1. Ir₃Zr₇ in P6₃mc: r²SCAN (remark: metallic, and in good metals electrons carry most of the heat) Pugh's ductility index (B/G) 3.35, longitudinal acoustic velocity 4.26 km/s, speed of sound (transverse waves) 1.97 km/s, vm 2.22 km/s, θ_Debye 238 K, minimum lattice contribution to the thermal conductivity 0.60 W m⁻¹ K⁻¹
2. glassy 94.2HfO₂-5.8Ta₂O₅ (mol%): r²SCAN (remark: a learned potential made the glass) static relative permittivity εr 20.587
3. Y₂AsS in R3̄m: r²SCAN electrical resistivity at 300 K 18 μΩ cm
4. TiK₂Si₆O₁₅ in P1̄: r²SCAN conduction-band Fröhlich electron–phonon coupling constant 16.3, Fröhlich electron-phonon coupling parameter for holes 9.04, mean polar LO phonon energy 65 meV
5. La₂BaSe₃ in P3̄m1: optB88-vdW cell volume per atom 31 A^3/atom
6. ordered Ta₀.₅Nb₀.₅NiSi in Pmn2₁: r²SCAN cell volume per atom 13 A^3/atom
7. langasite-type BTGS: HSE computed bandgap energy 5.6 eV
8. BiLa₂Te in R3̄m, P on the Te site, substitution level 1/7: r²SCAN D(E) averaged from about 0.4 eV below to about 0.4 eV above EF 0.444 states/eV per atom
9. Sn₂PbMgTe₄ in Imma, ordering with Imma symmetry, 46% of pairs unlike: HSE computed bandgap energy 0.3 eV
10. Sn₅AuTe₄ in I4/mmm: r2SCAN+rVV10 gold 5d occupation number per atom 9.7, band center ε_5d − EF of occupied Au states -4.59 eV, tin 5s occupation number per atom 1.8, band center ε_5s − EF of occupied Sn states -6.58 eV, tin 5p occupation number per atom 2.1, tellurium 5s occupation number per atom 1.8
11. TiCaO₂ in P6₃/mmc: r2SCAN+U cell volume per atom 11 A^3/atom
12. AlNa₃As₂ in Ibam: r²SCAN rms displacement of As along the a axis at 298 K 0.118 Å, RMS atomic displacement (As, b axis, 298 K) 0.116 Å, root-mean-square displacement of arsenic along the c axis at 298 K 0.113 Å
13. ZnRhCoTa in F4̄3m: r²SCAN stiffness matrix element C11 278 GPa, stiffness matrix element C12 182 GPa, stiffness matrix element C44 118 GPa
14. GaCo₈Mn₄Si₃ in R3̄m: r2SCAN+SOC magnetic polarization J (spin only) 1.26 T
15. AuNdAs₂ in Pnma: r²SCAN optical absorption per unit volume of a small spherical particle in water between 400 and 700 nm 10 μm²/μm³, optical absorption per unit volume of a small spherical particle in water between 700 and 1350 nm 3.4 μm²/μm³
16. K₄PoSe in P4/mmm: r2SCAN+rVV10 cell volume per atom 42 A^3/atom
17. CsCr5Se8 in C2/m: r²SCAN square root of the per-axis mean-square displacement (MSD) of Cs at 298 K 0.144 Å, square root of the per-axis mean-square displacement (MSD) of Cr at 298 K 0.083 Å, square root of the per-axis mean-square displacement (MSD) of Se at 298 K 0.085 Å
18. Ti5Cd2C3 in R-3m: GGA-PBEsol shear modulus of elasticity 78 GPa, E-modulus 197 GPa
19. La2H5 in I41/amd: r²SCAN stiffness matrix element C11 98.3 GPa, stiffness matrix element C12 58.1 GPa, stiffness matrix element C13 59.1 GPa, stiffness matrix element C33 106 GPa, stiffness matrix element C44 67.0 GPa, stiffness matrix element C66 66.8 GPa
20. Mg₂GeSe₄ in I4̄2m: r2SCAN+rVV10 shifted to the HSE06 gap zero-frequency electronic refractive index 2.32, electronic dielectric constant 5.37, 589 nm refractive index 2.44, Δn (long-wavelength limit) 0.088, birefringence value (Δn) at λ = 589 nm 0.093, Abbe value 14
21. olivine-type Mg₂SiS₄, excess electron self-trapped as a small polaron: r²SCAN (remark: no self-trapped carrier was found) stabilisation energy of the self-trapped state 0.00 eV
22. Ta₃CaBa₄O₁₂ in Im3̄m: r²SCAN bulk modulus 155 GPa
23. Al₂La₃Si₃ in Cmcm: r²SCAN silicon 3p occupation number per atom 2.9, band center ε_3p − EF of occupied Si states -2.89 eV
24. Sn₃Li₄ in Immm: r²SCAN electrical resistivity at 300 K 16 μΩ cm
25. Cr3Ir5 in Cmmm: r2SCAN+SOC MAE per unit volume 0.97 MJ/m³, magnetic anisotropy energy (MAE) 0.22 meV per magnetic atom, magnetic polarization J (spin only) 0.08 T
26. MgBa₂S₂I₂ in I4/mmm: GGA-PBEsol (remark: without LO-TO splitting) highest-frequency Γ mode without LO–TO splitting 362 cm^-1
27. NiSi₅ in P3̄m1: r²SCAN ρ 3.21 g/cc, energy above the lowest-energy combination of other phases 41 meV/atom, cohesive energy of the solid 4.80 eV per atom, total DOS at the Fermi energy 0.19 per eV per atom
28. ordered MgTe₀.₅Se₀.₅ in Cm, N on the Se site, at (0.18, 0, 0.05), Wyckoff 2a: r2SCAN+rVV10 with HSE06 band edges (remark: further charges may be stable) number of unpaired electrons in the 0 charge state 1, number of unpaired electrons in the -1 charge state 0.00
29. FeMnTaGe in F4̄3m, T = 600 K: r²SCAN median heat-carrier MFP 22 nm, median velocity of the phonons responsible for heat conduction 2.9 km/s, median lifetime of the phonons responsible for heat conduction 7.0 ps
30. CaMgSi in P-62m: r²SCAN ΔEf -0.5 eV per atom
31. ReCeCsN₄ in P2₁/m: r²SCAN energy separation between the two highest valence bands 0.02 eV
32. Rh₆BaGe₄ in P6̄m2: r²SCAN plasma frequency 2.95 eV, rms Fermi velocity ⟨v_F²⟩^(1/2) 3.82 ×10⁵ m/s, ρ0λ product 23.3 ×10⁻¹⁶ Ω m², minimum plasma energy ħω_p 2.81 eV, largest principal plasma frequency 3.22 eV, ρ0λ along the best axis 20.2 ×10⁻¹⁶ Ω m²